{"formula": "ReRh2", "sg": "Immm", "xc": "LDA+SOC", "volume of the unit cell (6 atoms) [Å³]": 81.38}